DFT results

According to r2SCAN with HSE06 band edges, α-FeSi2 on Si(001) (remark: this method failed its lab check) has an electron barrier of 0.70 eV and a hole barrier of 0.42 eV. Measurements on FeSi2 on Si find a Schottky barrier for electrons of 0.98 eV ((111) face, laterally homogeneous, image-force corrected, I/V). At the r2SCAN with HSE06 band edges level, La vacancy in La2WO6 (Pmn21) (site 2a at 0 0.04 0, in the growth that favours it most) (remark: further charges may be stable) shows a formation energy with Fermi level at valence band top (charge -3) of 8.65 eV. At the r2SCAN level, monoclinic Ti5Nb2Mo5 (C2/m, monoclinic) shows an elastic constant (C44) of 75.0 GPa, an elastic constant (C55) of 66.9 GPa, an elastic constant (C66) of 28.9 GPa, an elastic constant (C15) of -11.5 GPa, an elastic constant (C25) of 16.4 GPa and an elastic constant (C35) of -4.5 GPa. At the r2SCAN and r2SCAN+rVV10 level, monoclinic C5H8ClN3 (C2/m, monoclinic) shows a static dielectric constant of 5.0. At the r2SCAN level, tetragonal MgPdZn2 (I4/mmm, tetragonal) shows a states at the Fermi level of 0.20 per eV per atom. At the r2SCAN+rVV10 level, orthorhombic Rb6Sn2S7 (P2_12_12_1, orthorhombic) shows a calculated band gap of 2.62 eV. According to r2SCAN, hexagonal Sc4InN3 (10-12) (P6_3/mmc, hexagonal) has a surface energy of 1.66 J/m². According to EAM (force field), tetragonal WPtAg (P4/nmm, tetragonal) has a lowest optical phonon at the zone centre (negative if imaginary) of 46.25 cm⁻¹. According to mBEEF, a vanadium-for-Ag substitution in chalcopyrite AGS (1 in 8) has a net spin moment of the cell of 3.926 μB and a largest spin moment on one atom of 2.922 μB. At the r2SCAN+U level, monoclinic PbV(PO4)2 (C2/m, monoclinic) shows a distance to the next valence band of its spin of 0.65 eV. At the r2SCAN+U level, tetragonal Rb3CuF5 (P4/mbm, tetragonal) shows a net magnetic moment of 0.11 μB per atom. According to HSE06, trigonal CuAuAg7 (P312, trigonal) has a calculated band gap of 0.00 eV. At the r2SCAN+rVV10 with HSE06 band edges level, a ZrSSe/SnS van der Waals heterostructure (remark: unreliable, as it has next to no gap) shows an electron barrier from the lower sheet into the upper of -1.671 eV. At the r2SCAN+U+rVV10 level, trigonal LiTlMnCl6 (P312, trigonal) shows an electron mass (in the ab plane) of 0.47 m_e and an electron mass (along c) of 0.38 m_e. At the r2SCAN+rVV10 level, triclinic C12H8MnN2Se3Sn (P-1, triclinic) shows an energy above hull of 157 meV/atom, a cohesive energy of 5.13 eV/atom, a density of 2.58 g/cm³ and a formation energy with spin-orbit coupling of -0.096 eV/atom. At the r2SCAN level, tetragonal Ti3Pt4Bi4 (I-42m, tetragonal) shows a calculated least direct gap of 1.07 eV and a calculated band gap with spin-orbit coupling of 0.42 eV. At the r2SCAN level, orthorhombic Y2CuB2 (Cmmm, orthorhombic) shows a plasma frequency of 4.98 eV, a rms Fermi velocity of 4.96 ×10⁵ m/s, a resistivity times mean free path of 10.6 ×10⁻¹⁶ Ω m², a lowest plasma frequency of 3.95 eV, a highest plasma frequency of 6.18 eV and a resistivity times mean free path along best axis of 7.06 ×10⁻¹⁶ Ω m². At the PBEsol level, C15 NbCr2 (+1.5% biaxial strain in the (001) plane, other dimensions held) shows a lowest optical phonon at the zone centre (negative if imaginary) of 184.0 cm⁻¹. At the PBEsol level, orthorhombic Zr2In (Cmcm, orthorhombic) shows an elastic Debye temperature of 308.6 K. At the r2SCAN level, tetragonal Zr10MnSb5 (I422, tetragonal) shows an electrons per atom (filled shells, Sb 5p) of 3.6 and a band centre from the Fermi level (filled shells, Sb 5p) of -3.73 eV. According to r2SCAN, monoclinic TiMnTe4 (C2/m, monoclinic) has a density of states within about 0.2 eV of the Fermi level of 0.402 states/eV per atom, a spin polarisation near the Fermi level of 56.83 % and a largest spin moment on one atom of 3.694 μB. According to r2SCAN, orthorhombic Zr3CuO (Cmcm, orthorhombic) has a nearest neighbours (Zr–O) of 2.28 Å and a nearest neighbours (Zr–Cu) of 2.71 Å. At the r2SCAN with HSE06 band edges level, Er on Ca's site in Ca4(CN2)N2 (Pnma) (site 4c at 0.14 0.25 0.76, in the growth that favours it most) shows a formation energy with Fermi level at valence band top (charge +1) of -1.10 eV. At the LDA level, tetragonal hafnium germanate (1 0 0) (P-42_1m, tetragonal) (11.6 Å film) shows a surface electron affinity of 4.75 eV.